Simulation summary

According to r2SCAN+rVV10, rhombohedral NaLuS2(0001) on top of orthorhombic Ta3N5(001) has a work of separation of 1.04 J/m², a shortest distance across of 2.30 Å and an interface dipole of -2.22 eV.
At the r2SCAN+rVV10 level, tetragonal Sn(100) on top of cubic HoHg(110), coincidence cell 2 shows a work of separation of 1.76 J/m², a shortest distance across of 2.88 Å and a contact potential of 0.299 eV.
At the r2SCAN+rVV10 level, rhombohedral LaAlO3(10-14) on top of rhombohedral KPrO2(10-14) shows a work of separation of 0.910 J/m², a shortest distance across of 2.33 Å and an interface dipole of 2.08 eV.
At the r2SCAN+rVV10 level, an Ir(111) coating on VN(001) shows a work of separation of 2.69 J/m², a work of adhesion (at most twice the metal's surface energy) of 2.69 J/m², a contact angle of 94 degrees and a spacing of 2.12 Å.
According to r2SCAN+rVV10, hexagonal Ti2InN(0001) on top of cubic Cu(110), coincidence cell 4 has a work of separation of 4.12 J/m², a shortest distance across of 2.47 Å and a contact potential of 0.251 eV.
According to r2SCAN+rVV10, cubic ErSb(100) on top of tetragonal InGaAs2(100) [zincblende (110)] (remark: this method failed a lab check: work of separation) has a work of separation of 0.588 J/m².
At the r2SCAN+rVV10 level, Na(110) on Si-ended CoSi(111) (FeSi structure) shows a work of separation of 1.59 J/m², a work of adhesion (at most twice the metal's surface energy) of 0.53 J/m², a contact angle of 0 degrees and a spacing of 1.47 Å.
According to r2SCAN+rVV10, cubic PbTiO3(110) on top of orthorhombic PdSe2(001) has a work of separation of 0.471 J/m², a shortest distance across of 2.83 Å and an interface dipole of 0.443 eV.
According to r2SCAN+rVV10, hexagonal LiO(10-10) on top of cubic AlAs(110) has a work of separation of 0.20 J/m², a shortest distance across of 2.73 Å and an interface dipole of -0.85 eV.
At the r2SCAN+rVV10 level, cubic ZrO2(110) on top of orthorhombic SiSe2(010) shows a work of separation of 0.339 J/m², a shortest distance across of 2.76 Å and an interface dipole of 0.390 eV.
According to r2SCAN+rVV10, hexagonal AgAlO2(10-10) on top of cubic InP(110) has a work of separation of 0.759 J/m², a shortest distance across of 2.21 Å and an interface dipole of -0.325 eV.
At the r2SCAN+rVV10 level, hexagonal Ti2AlC(0001) on top of cubic PtAl(100) shows a work of separation of 3.97 J/m², a shortest distance across of 2.48 Å and a contact potential of 0.25 eV.
According to r2SCAN+rVV10, TaN(10-10) (P-62m) on top of orthorhombic AuSn4(001) has a work of separation of 2.36 J/m², a shortest distance across of 2.32 Å and a contact potential of 0.42 eV.
According to r2SCAN+rVV10, cubic Si(110) on top of orthorhombic Ca3SiO(100) has a work of separation of 1.93 J/m², a shortest distance across of 2.23 Å and an interface dipole of 2.78 eV.
According to r2SCAN+rVV10, Fe(110) on CaO(001) (rock salt structure) (remark: this method failed a lab check: a work of adhesion's change between two substrates) has a work of separation of 1.00 J/m², a work of adhesion (at most twice the metal's surface energy) of 1.00 J/m² and a contact angle of 130 degrees. Experimentally, Fe on CaO has a work of adhesion of 0.806 J/m² (liquid metal, in Ar, sessile drop contact angle).
According to r2SCAN+rVV10, orthorhombic Ru2Si(001) on top of W(100) (Im-3m), coincidence cell 3 has a work of separation of 5.44 J/m², a shortest distance across of 2.37 Å and a contact potential of 0.388 eV.
According to r2SCAN+rVV10, hexagonal C(0001) on top of trigonal SnSe2(0001) (remark: this method failed a lab check: work of separation) has a work of separation of 0.301 J/m².
At the r2SCAN+rVV10 level, cubic Pd(100) on top of cubic LaPt2(100), coincidence cell 2 shows a work of separation of 3.70 J/m², a shortest distance across of 2.74 Å and a contact potential of 1.19 eV.
At the r2SCAN+rVV10 level, tetragonal InGaAs2(112) [zincblende (110)] on top of cubic Cu3NbSe4(110) shows a work of separation of 0.71 J/m², a shortest distance across of 2.49 Å and an interface dipole of 0.31 eV.
At the r2SCAN+rVV10 level, trigonal Sc2C(01-11) on top of hexagonal AlN(10-10) (remark: this method failed a lab check: work of separation) shows a work of separation of 2.33 J/m².
According to r2SCAN+rVV10, hexagonal Ti3SiC2(0001) on top of trigonal La2O3(0001) (remark: this method failed a lab check: work of separation) has a work of separation of 2.27 J/m².
At the r2SCAN+rVV10 level, Pm-3m YMg(110) on P-4m2 Ga2AsP(100) [zincblende (110)] (remark: this method failed a lab check: work of separation) shows a work of separation of 2.40 J/m².
At the r2SCAN+rVV10 level, P63/mmc Hf(0001) on Pa-3 CuS2(100) shows a work of separation of 5.30 J/m², a shortest distance across of 2.41 Å and a contact potential of -0.72 eV.
According to r2SCAN+rVV10, hexagonal PtSn(10-11) on top of hexagonal MoTe2(0001) (remark: this method failed a lab check: work of separation) has a work of separation of 0.873 J/m².